Calculated properties

α-Ga2O3, conduction electrons by HSE06 + SOC -> peak thermoelectric power factor per relaxation time at 300 K 2.1 ×10¹⁰ W/(m K² s), peak thermoelectric power factor per relaxation time at 600 K 5.9 ×10¹⁰ W/(m K² s), peak thermoelectric power factor per relaxation time at 900 K 11 ×10¹⁰ W/(m K² s)
Cs3HSe2O8 in C2/m, holes by HSE06 + SOC (remark: The holes are so heavy that they may hop rather than move in bands, which the calculation assumes) -> peak thermoelectric power factor per relaxation time at 300 K 7.2 ×10¹⁰ W/(m K² s), peak thermoelectric power factor per relaxation time at 600 K 7.0 ×10¹⁰ W/(m K² s), peak thermoelectric power factor per relaxation time at 900 K 6.4 ×10¹⁰ W/(m K² s)
CaIrO3-type MgGeO3, p-type conduction by r²SCAN + SOC -> peak thermoelectric power factor per relaxation time at 300 K 34 ×10¹⁰ W/(m K² s), peak thermoelectric power factor per relaxation time at 600 K 66 ×10¹⁰ W/(m K² s), peak thermoelectric power factor per relaxation time at 900 K 76 ×10¹⁰ W/(m K² s)
monoclinic AsOF in Cc, conduction electrons by r²SCAN + SOC -> (PF/τ)_max (300 K, abs(S) ≥ 100 μV/K) 19 ×10¹⁰ W/(m K² s)
orthorhombic Na2ZnAlF7 in Imma, p-type conduction by r²SCAN + SOC -> peak thermoelectric power factor per relaxation time at 300 K 9.7 ×10¹⁰ W/(m K² s), peak thermoelectric power factor per relaxation time at 600 K 17 ×10¹⁰ W/(m K² s), peak thermoelectric power factor per relaxation time at 900 K 19 ×10¹⁰ W/(m K² s)
Cu2ZnSnSe4 in I-42m, electrons by HSE06 + SOC -> peak thermoelectric power factor per relaxation time at 300 K 3.3 ×10¹⁰ W/(m K² s), peak thermoelectric power factor per relaxation time at 600 K 11 ×10¹⁰ W/(m K² s), peak thermoelectric power factor per relaxation time at 900 K 21 ×10¹⁰ W/(m K² s)
C4H6FKN2O6S in P-1, holes by HSE06 + SOC (remark: The holes are so heavy that they may hop rather than move in bands, which the calculation assumes) -> peak thermoelectric power factor per relaxation time at 300 K 3.2 ×10¹⁰ W/(m K² s), peak thermoelectric power factor per relaxation time at 900 K 1.8 ×10¹⁰ W/(m K² s)
alpha-PbO2-type SnO2, conduction electrons by HSE06 + SOC -> peak thermoelectric power factor per relaxation time at 300 K 2.0 ×10¹⁰ W/(m K² s), peak thermoelectric power factor per relaxation time at 600 K 5.4 ×10¹⁰ W/(m K² s), peak thermoelectric power factor per relaxation time at 900 K 9.7 ×10¹⁰ W/(m K² s)
orthorhombic PtSiSb in Pbca, p-type conduction by HSE06 + SOC -> (PF/τ)_max (300 K, abs(S) ≥ 100 μV/K) 21 ×10¹⁰ W/(m K² s)
Ca(SCN)2·2H2O in Pnma, electrons by r²SCAN + SOC -> peak thermoelectric power factor per relaxation time at 300 K 11 ×10¹⁰ W/(m K² s), peak thermoelectric power factor per relaxation time at 600 K 21 ×10¹⁰ W/(m K² s), peak thermoelectric power factor per relaxation time at 900 K 26 ×10¹⁰ W/(m K² s)
monoclinic Mg2TaN3 in C2/c, p-type conduction by HSE06 + SOC -> (PF/τ)_max (600 K, abs(S) ≥ 100 μV/K) 9.7 ×10¹⁰ W/(m K² s)
trigonal CaMg5Bi4 in P-3m1, p-type conduction by HSE06 + SOC -> peak thermoelectric power factor per relaxation time at 300 K 2.4 ×10¹⁰ W/(m K² s)
orthorhombic LiGeNbO5 in Pnma, p-type conduction by HSE06 + SOC -> peak thermoelectric power factor per relaxation time at 300 K 12 ×10¹⁰ W/(m K² s), peak thermoelectric power factor per relaxation time at 600 K 18 ×10¹⁰ W/(m K² s), peak thermoelectric power factor per relaxation time at 900 K 20 ×10¹⁰ W/(m K² s)
Ag2HgGeTe2S2 in C2, electrons by r²SCAN + SOC (remark: The undoped crystal's own electrons and holes change the coefficient by 10 μV/K or more up to 10¹⁸ per cm³ at 600 K and up to 10¹⁹ at 900 K, and the second set's often at heavier doping and lower temperature too. Those values hang on the gap, and on giving electrons and holes the same relaxation time. r2SCAN usually makes a gap too narrow. HSE06 gives these bands a gap of 0.75 eV) -> peak thermoelectric power factor per relaxation time at 300 K 4.3 ×10¹⁰ W/(m K² s), peak thermoelectric power factor per relaxation time at 600 K 15 ×10¹⁰ W/(m K² s), peak thermoelectric power factor per relaxation time at 900 K 29 ×10¹⁰ W/(m K² s)
tetragonal SrZn2WN4 in I-42m, conduction electrons by r²SCAN + SOC -> (PF/τ)_max (300 K, abs(S) ≥ 100 μV/K) 4.2 ×10¹⁰ W/(m K² s), (PF/τ)_max (600 K, abs(S) ≥ 100 μV/K) 19 ×10¹⁰ W/(m K² s)
tetragonal Sr2Ca2Bi2O in I4/mmm, p-type conduction by r²SCAN + SOC (remark: The undoped crystal's own electrons and holes change the coefficient by 10 μV/K or more up to 10¹⁸ per cm³ at 900 K, and the second set's often at heavier doping and lower temperature too. Those values hang on the gap, and on giving electrons and holes the same relaxation time. r2SCAN usually makes a gap too narrow. HSE06 gives these bands a gap of 0.75 eV) -> peak thermoelectric power factor per relaxation time at 300 K 5.0 ×10¹⁰ W/(m K² s), peak thermoelectric power factor per relaxation time at 600 K 13 ×10¹⁰ W/(m K² s), peak thermoelectric power factor per relaxation time at 900 K 20 ×10¹⁰ W/(m K² s)
orthorhombic Ge2ON2 in Cmc2_1, conduction electrons by r²SCAN + SOC -> peak thermoelectric power factor per relaxation time at 300 K 2.3 ×10¹⁰ W/(m K² s), peak thermoelectric power factor per relaxation time at 600 K 6.5 ×10¹⁰ W/(m K² s), peak thermoelectric power factor per relaxation time at 900 K 12 ×10¹⁰ W/(m K² s)
tetragonal ordered Mg0.5Hg0.5Te in P-4m2, conduction electrons by HSE06 + SOC -> (PF/τ)_max (300 K, abs(S) ≥ 100 μV/K) 1.3 ×10¹⁰ W/(m K² s), (PF/τ)_max (600 K, abs(S) ≥ 100 μV/K) 3.6 ×10¹⁰ W/(m K² s), (PF/τ)_max (900 K, abs(S) ≥ 100 μV/K) 17 ×10¹⁰ W/(m K² s)
orthorhombic Mg3CrN4 in Pmn2_1, conduction electrons by HSE06 + SOC -> peak thermoelectric power factor per relaxation time at 300 K 18 ×10¹⁰ W/(m K² s), peak thermoelectric power factor per relaxation time at 600 K 29 ×10¹⁰ W/(m K² s), peak thermoelectric power factor per relaxation time at 900 K 31 ×10¹⁰ W/(m K² s)
CsAlH4 in Pnma, electrons by r²SCAN + SOC -> peak thermoelectric power factor per relaxation time at 300 K 21 ×10¹⁰ W/(m K² s), peak thermoelectric power factor per relaxation time at 600 K 35 ×10¹⁰ W/(m K² s), peak thermoelectric power factor per relaxation time at 900 K 43 ×10¹⁰ W/(m K² s)
cubic Tl3NbS4 in I-43m, p-type conduction by r²SCAN + SOC -> peak thermoelectric power factor per relaxation time at 300 K 26 ×10¹⁰ W/(m K² s), peak thermoelectric power factor per relaxation time at 600 K 45 ×10¹⁰ W/(m K² s), peak thermoelectric power factor per relaxation time at 900 K 54 ×10¹⁰ W/(m K² s)
monoclinic CuAlSeS in Cc, conduction electrons by r²SCAN + SOC -> peak thermoelectric power factor per relaxation time at 300 K 7.3 ×10¹⁰ W/(m K² s), peak thermoelectric power factor per relaxation time at 600 K 24 ×10¹⁰ W/(m K² s), peak thermoelectric power factor per relaxation time at 900 K 46 ×10¹⁰ W/(m K² s)
CuAu-ordered GaSb0.5As0.5, p-type conduction by r²SCAN + SOC (remark: The undoped crystal's own electrons and holes change the coefficient by 10 μV/K or more up to 10¹⁹ per cm³ at 600 K and up to 10¹⁹ at 900 K, and the second set's often at heavier doping and lower temperature too. Those values, of which some even have their sign reversed, hang on the gap, and on giving electrons and holes the same relaxation time. r2SCAN usually makes a gap too narrow. HSE06 gives these bands a gap of 0.47 eV) -> (PF/τ)_max (300 K, abs(S) ≥ 100 μV/K) 4.3 ×10¹⁰ W/(m K² s), (PF/τ)_max (600 K, abs(S) ≥ 100 μV/K) 17 ×10¹⁰ W/(m K² s), (PF/τ)_max (900 K, abs(S) ≥ 100 μV/K) 39 ×10¹⁰ W/(m K² s)
tetragonal Ba2AgScO4 in P4/mmm, conduction electrons by HSE06 + SOC -> peak thermoelectric power factor per relaxation time at 300 K 13 ×10¹⁰ W/(m K² s), peak thermoelectric power factor per relaxation time at 600 K 28 ×10¹⁰ W/(m K² s), peak thermoelectric power factor per relaxation time at 900 K 40 ×10¹⁰ W/(m K² s)